Q: What does PBEsol give for the (110) surface plane of LiRbO (space group Pnma) (9.2 Å thick)?
A: The CBM depth below vacuum is 1.17 eV.

Q: What does rev-vdW-DF2 give for an isolated sheet of Hf$_{3}$S$_{4}$Se$_{2}$ (space group P31m) (2L) (remark: doubtful)?
A: The CBM depth below vacuum is 5.31 eV.

Task: estimate the HSE06 result for the (100) surface plane of CuAgCs$_{2}$Br$_{6}$ (space group I4/mmm) (11.1 Å thick).
Answer: CBM depth below vacuum 5.73 eV

Q: What does HSE06 give for the (100) surface plane of Sr$_{4}$As$_{2}$Te (space group Fd$\bar{3}$m) (top layer half a plane of Te, then 2 Sr, from the bulk band edges)?
A: The CBM depth below vacuum is 2.29 eV.

Task: estimate the HSE06 result for the (112) surface plane of ordered Cd$_{0.5}$Zn$_{0.5}$S (space group P$\bar{4}$m2) (top layer S, then CdZn, from the bulk band edges).
Answer: CBM depth below vacuum 4.10 eV

Q: What does r²SCAN+U give for the (001) surface of CsCrP2O7 (space group P21/c) (ending in O over O and Cs, from the bulk band edges)?
A: The CBM depth below vacuum is 3.49 eV.

Q: What does r2SCAN give for the (10-1) surface of SrCa(O2)2 (space group C2) (ending in 2 O over SrCa, from the bulk band edges)?
A: The CBM depth below vacuum is 1.25 eV.

Task: estimate the r²SCAN+rVV10 result for the (121) surface of BeCdSn2As4 (space group I-4) (ending in half a plane of As over Sn, from the bulk band edges).
Answer: CBM depth below vacuum 4.28 eV